First-principles data

Ca3SeO10Te2 in P21, monoclinic by DFT (r2SCAN) => volume of the conventional unit cell (Z = 2) 499.8 Å³
Al3Cu3Ir2 in P3m1, trigonal by DFT (r2SCAN) => volume of the conventional unit cell (Z = 1) 114.4 Å³
N6H24Sb4S3O12F12 in P3, trigonal by r²SCAN+rVV10 => volume of the conventional unit cell 1812 Å³, number of atoms in the cell 183, volume per atom 9.900 Å³
rock-salt yttrium antimonide by DFT (PBE) => volume of the conventional unit cell (Z = 4) 238.8 Å³
CdCaSbBr in P-3m1, trigonal by HSE06+D3 => volume of the conventional unit cell 232.3 Å³, number of atoms in the cell 8, volume per atom 29.04 Å³
TiZrHf2Se8 in P-42m, tetragonal by MACE-MPA-0 (machine-learned potential) => volume of the conventional unit cell 282.6 Å³, number of formula units Z 1
C9H10N2S in P-1, triclinic by r²SCAN+rVV10 => volume of the conventional unit cell (44 atoms) 399.5 Å³
GaSc15Mg8O32 in R-3m, rhombohedral by r²SCAN0 => volume of the conventional unit cell (hexagonal axes, Z = 3) 1964 Å³, volume per atom 11.69 Å³
CsRbCd2F6 in Fm-3m by DFT (PBE) => volume of the conventional unit cell 745.1 Å³, number of formula units Z 4
InZnSrGe2 in Imm2, orthorhombic by rSCAN => volume of the conventional unit cell 229.4 Å³, number of formula units Z 2
InCuCl4 in R-3m, rhombohedral by DFT (PBEsol) => volume of the conventional unit cell (hexagonal axes) 396.0 Å³, number of formula units Z 3
AlGaAsSb in P3m1, trigonal by DFT (PBEsol) => volume of the conventional unit cell 102.7 Å³, number of formula units Z 1
BiSb in Fm-3m by DFT (PBEsol) => volume of the conventional unit cell (8 atoms) 248.2 Å³
Hg5Zn2Se7 in I-4m2 by SG4 => volume of the conventional unit cell (28 atoms) 754.9 Å³, volume per atom 26.96 Å³
Ta4Nb3Mo2 in P-1 by DFT (r2SCAN) => volume of the conventional unit cell (18 atoms) 313.7 Å³
Na2BrCl in P4/mmm by PBEsol+D3(BJ) => volume of the conventional unit cell (4 atoms) 91.41 Å³
BaAs2O6 in C2/c, monoclinic by hybrid DFT (HSE06) => volume of the conventional unit cell (Z = 4) 514.8 Å³, volume per atom 14.30 Å³
sodium sulfate-V by DFT (r2SCAN) => volume of the conventional unit cell (56 atoms) 698.9 Å³
CdMg2S2Se in R3m by hybrid DFT (HSE06) => volume of the conventional unit cell (hexagonal axes, Z = 3) 445.5 Å³
AgTl2GeBr5 in Cmc21, orthorhombic by r²SCAN+rVV10 => volume of the conventional unit cell (Z = 4) 1094 Å³
ordered Mg0.25Zn0.75Te in I-42m, tetragonal by DFT (PBEsol) => volume of the conventional unit cell (16 atoms) 468.2 Å³
PbHfO3 (lead hafnate) in R3c, rhombohedral by r²SCAN+rVV10 => volume of the conventional unit cell (hexagonal axes, 30 atoms) 420.6 Å³
ordered Sn0.25Ge0.75C in P3m1, trigonal by DFT (PBEsol) => volume of the conventional unit cell (8 atoms) 103.0 Å³
MnAs (manganese arsenide) in Pnma, orthorhombic by DFT (PBEsol) => volume of the conventional unit cell 109.0 Å³, number of formula units Z 4
Co2Cu5 in Immm by DFT (r2SCAN) => volume of the conventional unit cell (14 atoms) 159.9 Å³
InAl4BAs6 in Cm by DFT (r2SCAN) => volume of the conventional unit cell (24 atoms) 532.5 Å³
t-zirconia by DFT-LDA (remark: doubtful) => volume of the conventional unit cell 64.93 Å³, number of atoms in the cell 6, volume per atom 10.82 Å³
GaBaH5 in F-43m, cubic by hybrid DFT (HSE06) => volume of the conventional unit cell 340.7 Å³, number of atoms in the cell 28
Mg4LaSi3 in P4/mmm by DFT (r2SCAN) => volume of the conventional unit cell 171.0 Å³, number of formula units Z 1
orthorhombic IrV by DFT-LDA => volume of the conventional unit cell 104.8 Å³, number of atoms in the cell 8
SbAs (antimony arsenide) in C2, monoclinic by DFT (PBEsol) => volume of the conventional unit cell 415.3 Å³, number of formula units Z 8
Hf2BCl2 in R-3m, rhombohedral by rev-vdW-DF2 => volume of the conventional unit cell (hexagonal axes) 279.0 Å³, number of atoms in the cell 15